First-principles data

DFT (r2SCAN) predicts that Ca3Al2N4 in Pnnm has a formation energy of -1.31 eV per atom.

r2SCAN+U predicts that RaLa3Ni2O8 in Amm2 has a nearest neighbours (Ni–O) of 1.90 Å, a nearest neighbours (La–O) of 2.33 Å and a nearest neighbours (Ra–O) of 2.59 Å.

r2SCAN+rVV10 with HSE06 band edges gives Ge replacing As in stibioclaudetite (SbAsO3) (optimal growth conditions for forming the defect) (remark: further charges may be stable) a formation energy with Fermi level at valence band top (charge +1) of 0.15 eV, a formation energy with Fermi level at valence band top (charge 0) of 1.98 eV and a formation energy with Fermi level at valence band top (charge -1) of 3.76 eV.

hybrid DFT (HSE06) gives Mo diffusing interstitially in bixbyite In2O3 (q = +6) (remark: r2SCAN's barrier changed by -0.56 eV from the smaller supercell to the larger, so it may not be converged in the cell's size; In r2SCAN another form that isn't compact lies up to 0.7 eV below the one that the barrier counts from; The lowest form's or the saddle's largest moves, in the smaller cell and then in HSE06, add up to over 0.8 Å, so HSE06's value is less sure) a migration barrier (in all three dimensions) of 2.20 eV.

r2SCAN with spin–orbit coupling predicts that Cd2Sn2SbP3 in C2 (remark: The undoped crystal's own electrons and holes change the coefficient by 10 μV/K or more up to 10¹⁸ per cm³ at 600 K and up to 10¹⁹ at 900 K, and the second set's often at heavier doping and lower temperature too. Those values, of which some even have their sign reversed, hang on the gap, and on giving electrons and holes the same relaxation time. r2SCAN usually makes a gap too narrow. HSE06 gives these bands a gap of 0.79 eV) has a undoped conductivity over relaxation time (300 K) of 0.00017 ×10¹⁸ per Ω m s, a undoped conductivity over relaxation time (600 K) of 0.038 ×10¹⁸ per Ω m s and a undoped conductivity over relaxation time (900 K) of 0.29 ×10¹⁸ per Ω m s.

DFT (r2SCAN) predicts that MgTi2CrIr2Al2 in P-4m2 has a resistivity times mean free path along worst axis of 183 ×10⁻¹⁶ Ω m² and a spin polarisation of current of 100 %.

r2SCAN+rVV10 predicts that Ag2O3(110) [Fdd2] with an InSe(0001) [P63/mmc] overlayer has a work of separation of 1.01 J/m², a shortest distance across of 1.72 Å and an interface dipole of -1.44 eV.

DFT (r2SCAN) predicts that skutterudite FeAs3 has a net magnetic moment of 0.00 μB per atom.

RPBE predicts that the (110) facet of Fe4Co in I4/mmm has an adsorption energy of O by RPBE of -0.67 eV, an adsorption energy of C by RPBE of 1.25 eV and an adsorption energy of C less that of O by RPBE of 1.92 eV.

MACE-MPA-0+D3(BJ) (machine-learned potential) gives P substituting for Se (site 6 of 7) in Sn3GeSSe7 in Cm (1 in 21) a substitution energy of 1.48 eV.

DFT (r2SCAN) gives interstitial H in NiZnGa in P42/mmc a binding energy of one added H atom of -0.39 eV, a volume that one added H atom takes up of 2.3 Å³ and a change of the cell's net moment with one H atom added of 0.00 μB.

DFT (r2SCAN) predicts that Ti7Sn8SbF48 in P4/mmm has a net magnetic moment of 0.00 μB per atom.

hybrid DFT (HSE06) gives Mg2Sc3Ag in P4/mmm a lowest optical phonon at the zone centre (negative if imaginary) of 87.69 cm⁻¹.

DFT (r2SCAN) predicts that Ba2AgAu3Al4 in P-4m2 has a width of hyperbolic range of 0.00 eV and a mean interband ε2 from 800 to 2500 nm of 41.

DFT (r2SCAN) gives LaCuO2 in P63/mmc a median energy of the optical transitions of 6.781 eV.

DFT (r2SCAN) predicts that SrRu2Zn2C in P4/mmm has a field gradient Vzz (Sr) of -5.49 ×10²¹ V/m², a field gradient's asymmetry (Sr) of 0.00, a quadrupole coupling size (Sr) of 40.5 MHz, a highest NQR line (Sr) of 6.75 MHz, a field gradient Vzz (Ru) of 11.2 ×10²¹ V/m² and a field gradient's asymmetry (Ru) of 0.22.

DFT (r2SCAN) gives MoAl5 in P6322 a rms displacement along one axis at 0 K (Mo) of 0.032 Å and a rms displacement along one axis at 0 K (Al) of 0.050 Å.

r2SCAN+rVV10 gives CdC4N2H4Cl2 in C2/m a vibrational free energy (50 K) of 171 meV/atom, a vibrational free energy (100 K) of 169 meV/atom, a vibrational free energy (200 K) of 160 meV/atom, a vibrational free energy (298 K) of 145 meV/atom, a vibrational free energy (600 K) of 78 meV/atom and a vibrational free energy (1000 K) of -52 meV/atom.

DFT (PBEsol) gives the (11-20) facet of RbSbTe2 in R3m (8.9 Å thin film) a surface energy of 0.24 J/m².

DFT (r2SCAN) gives the (010) facet of ScCoTiSi2 in C2/m (5.8 Å thin film) a surface energy of 2.33 J/m².

DFT (r2SCAN) gives CaAu6Al4 in P-6m2 a width of hyperbolic range of 0.00 eV and a mean interband ε2 from 800 to 2500 nm of 53.

r2SCAN+U predicts that Rb3BiPu2O9 in C2 has a sizes of spin moments (with spin-orbit coupling, Pu) of 1.73 μB.

r2SCAN+rVV10 predicts that In5AlI8 in F-43m has a net magnetic moment of 0.00 μB per atom.

r2SCAN with spin–orbit coupling predicts that BaPdF4 in I4/mcm (remark: The undoped crystal's own electrons and holes change the coefficient by 10 μV/K or more up to 10¹⁸ per cm³ at 900 K, and the second set's often at heavier doping and lower temperature too. Those values hang on the gap, and on giving electrons and holes the same relaxation time. r2SCAN usually makes a gap too narrow. HSE06 gives these bands a gap of 3.75 eV; The holes are so heavy that they may hop rather than move in bands, which the calculation assumes) has a undoped Seebeck coefficient with scattering by density of states (900 K) of -1027 μV/K.

DFT (r2SCAN) gives the (101) facet of CoIr4 in I4/m (terminated by half a layer of Co, with Ir beneath) a surface energy of 2.91 J/m².

hybrid DFT (HSE06) predicts that Cs2NaAg3F12 in R-3 has a calculated band gap of 3.86 eV.

DFT (PBEsol) gives BaBi2S4 in Cmcm a hole mass (harmonic mean over directions) of 0.357 m_e, a shear modulus (Hill average) of 23.60 GPa, a Young's modulus (Hill average) of 62.42 GPa, a Poisson's ratio (Hill average) of 0.322 and a longitudinal speed of sound in a polycrystal of 3.853 km/s.

DFT (r2SCAN) gives ScAgGe in P-62m an absorption of a small sphere in water (400 to 700 nm) of 12 μm²/μm³ and an absorption of a small sphere in water (700 to 1350 nm) of 4.1 μm²/μm³.

DFT (r2SCAN) gives SrMg2PtGe in I4mm a shear modulus of 29.2 GPa, a Young's modulus of 75.8 GPa, a Poisson ratio of 0.30, a density of 5.97 g/cm³, a hydrostatic bulk modulus of 62.4 GPa and a universal anisotropy index of 0.20.

r2SCAN with spin–orbit coupling predicts that electron transport in ZnGa2SiAs4 in I-42m has a highest power factor over relaxation time (300 K) of 17 ×10¹⁰ W/(m K² s), a highest power factor over relaxation time (600 K) of 56 ×10¹⁰ W/(m K² s) and a highest power factor over relaxation time (900 K) of 100 ×10¹⁰ W/(m K² s).

r2SCAN+rVV10 predicts that Na5InCl6 in C2/m has an electron mass (along b) of 0.64 m_e, an electron mass (at 6° from a) of 0.65 m_e and an electron mass (at 6° from the normal to the ab plane) of 3.0 m_e.

hybrid DFT (HSE06) predicts that Ti3W2O12 in Pbcn has a calculated least direct gap of 3.85 eV, a calculated band gap with spin-orbit coupling of 3.72 eV and a calculated least direct gap with spin-orbit coupling of 3.84 eV.